Computed values

crystal; symmetry; theory; result
Cu₂Mg₂Sr; C2/m; r²SCAN; "elastic constant C11 64.5 GPa; elastic constant C12 26.4 GPa; elastic constant C13 23.4 GPa; elastic constant C22 64.2 GPa; elastic constant C23 32.3 GPa; elastic constant C33 75.2 GPa"
C8H8O4Zn; P-1; r2SCAN+rVV10; "elastic constant C11 46.6 GPa; elastic constant C12 13.4 GPa; elastic constant C13 14.7 GPa; elastic constant C22 35.2 GPa; elastic constant C23 4.4 GPa; elastic constant C33 26.5 GPa"
C₁₀H₁₁BrO; P2₁; r2SCAN+rVV10; elastic constant C46 -2.5 GPa
YTiP₂O₈; C2; r2SCAN+U; elastic constant C46 -10.0 GPa